Computed values

NiV₂S₄ (space group C2/m) was studied in DFT-PBEsol, where its volume of the unit cell equals 196.5 Å³ and its number of formula units Z equals 2.

LaAg4In2 (space group I4/mmm) was studied in DFT-r2SCAN, where its volume of the unit cell (Z = 2) equals 299.0 Å³.

Within DFT-r2SCAN, TlF (thallium fluoride) (space group Pm3̄m) is found to have a volume of the unit cell of 37.77 Å³ and a number of atoms in the cell of 2.

MgLaCdIn (space group F4̄3m) was studied in PBE0, where its volume of the unit cell equals 419.3 Å³ and its number of formula units Z equals 4.